DFT results

r2SCAN+rVV10 run on Bi1 In1 Zr1 (P4/nmm) finished: optical dielectric constant (real part, 633 nm) = -1.9, imaginary part of the relative permittivity at 633 nm = 34
r2SCAN run on Ni2 Sn1 Te1 (P-6m2) finished: optical dielectric constant (real part, 633 nm) = 0.99, imaginary part of the relative permittivity at 633 nm = 16
r2SCAN run on Cu1 Fe1 Zn1 (I4mm) finished: optical dielectric constant (real part, 633 nm) = -8.1, imaginary part of the relative permittivity at 633 nm = 11
r2SCAN run on Cu3Au8Zn2 (Cmmm) finished: optical dielectric constant (real part, 633 nm) = -16, imaginary part of the relative permittivity at 633 nm = 8.8
r2SCAN run on Ni3Au2Ga8 (Cmmm) finished: optical dielectric constant (real part, 633 nm) = -8.8, imaginary part of the relative permittivity at 633 nm = 22
r2SCAN run on Y4NiB14 (P4/mnc) finished: optical dielectric constant (real part, 633 nm) = 0.16, imaginary part of the relative permittivity at 633 nm = 13
r2SCAN run on Ga4 Ir1 Pd1 Sr2 (Amm2) finished: optical dielectric constant (real part, 633 nm) = -8.8, imaginary part of the relative permittivity at 633 nm = 12
r2SCAN run on Mn2 Np1 Si2 (I4/mmm) finished: optical dielectric constant (real part, 633 nm) = 3.2, imaginary part of the relative permittivity at 633 nm = 21
r2SCAN run on Cu6 Nb1 S8 Ti1 (P-4m2) finished: optical dielectric constant (real part, 633 nm) = 7.6, imaginary part of the relative permittivity at 633 nm = 0.85
r2SCAN run on Ni2 Pt1 Sr1 (R-3m) finished: optical dielectric constant (real part, 633 nm) = -2.5, imaginary part of the relative permittivity at 633 nm = 11
r2SCAN+rVV10 run on Bi1 Cs1 Tl2 (Pmmn) finished: optical dielectric constant (real part, 633 nm) = 7.3, imaginary part of the relative permittivity at 633 nm = 16
r2SCAN run on Ba1 Ni3 Zn2 (P6/mmm) finished: optical dielectric constant (real part, 633 nm) = -5.2, imaginary part of the relative permittivity at 633 nm = 14
r2SCAN run on Au6 Ca5 La1 (Cmmm) finished: optical dielectric constant (real part, 633 nm) = -7.3, imaginary part of the relative permittivity at 633 nm = 5.4
r2SCAN run on Ru3 Sc5 (P4/mmm) finished: optical dielectric constant (real part, 633 nm) = 0.14, imaginary part of the relative permittivity at 633 nm = 17
r2SCAN run on Au1 Ni4 S8 (F-43m) finished: optical dielectric constant (real part, 633 nm) = -0.31, imaginary part of the relative permittivity at 633 nm = 16
r2SCAN run on Ag1 Ga4 Sn3 Sr2 (P-4m2) finished: optical dielectric constant (real part, 633 nm) = -4.1, imaginary part of the relative permittivity at 633 nm = 23
r2SCAN run on Ge3 Ho1 Ni1 (Cmmm) finished: optical dielectric constant (real part, 633 nm) = 1.7, imaginary part of the relative permittivity at 633 nm = 23
r2SCAN run on ErOsB4 (Pbam) finished: optical dielectric constant (real part, 633 nm) = 9.2, imaginary part of the relative permittivity at 633 nm = 11
r2SCAN run on In1 Sb2 Zr5 (I4/mcm) finished: optical dielectric constant (real part, 633 nm) = -0.18, imaginary part of the relative permittivity at 633 nm = 16
r2SCAN run on Ir1 Sr1 Zn2 (R3m) finished: optical dielectric constant (real part, 633 nm) = -8.8, imaginary part of the relative permittivity at 633 nm = 16
r2SCAN run on Co1 Ga8 Lu2 (P4/mmm) finished: optical dielectric constant (real part, 633 nm) = -2.1, imaginary part of the relative permittivity at 633 nm = 34
r2SCAN run on C1 Ga2 N1 Ta4 (P-3m1) finished: optical dielectric constant (real part, 633 nm) = 6.8, imaginary part of the relative permittivity at 633 nm = 25
r2SCAN run on Ir1 Zn6 (Cmmm) finished: optical dielectric constant (real part, 633 nm) = 0.68, imaginary part of the relative permittivity at 633 nm = 12
r2SCAN run on La2 Ru3 (Fdd2) finished: optical dielectric constant (real part, 633 nm) = 3.1, imaginary part of the relative permittivity at 633 nm = 31
r2SCAN run on Ag2 Ga2 La1 (I4/mmm) finished: optical dielectric constant (real part, 633 nm) = -4.3, imaginary part of the relative permittivity at 633 nm = 12
r2SCAN run on ScPt (Cmcm) finished: optical dielectric constant (real part, 633 nm) = -6.4, imaginary part of the relative permittivity at 633 nm = 17
r2SCAN run on Ag1 Ga4 Y2 Zn3 (P-4m2) finished: optical dielectric constant (real part, 633 nm) = -3.2, imaginary part of the relative permittivity at 633 nm = 23
r2SCAN run on Ag5 Sn1 Sr6 (Cmmm) finished: optical dielectric constant (real part, 633 nm) = -4.5, imaginary part of the relative permittivity at 633 nm = 8.2
r2SCAN run on Ir3 Ni1 Zn4 (I4/mmm) finished: optical dielectric constant (real part, 633 nm) = -3.4, imaginary part of the relative permittivity at 633 nm = 15
r2SCAN run on Mo1 Pd1 (Pmma) finished: optical dielectric constant (real part, 633 nm) = 0.22, imaginary part of the relative permittivity at 633 nm = 33
r2SCAN run on Ag5 Al7 Y1 (Imm2) finished: optical dielectric constant (real part, 633 nm) = -2.6, imaginary part of the relative permittivity at 633 nm = 32
r2SCAN run on Ni4 Si4 Th3 (Immm) finished: optical dielectric constant (real part, 633 nm) = 4.7, imaginary part of the relative permittivity at 633 nm = 17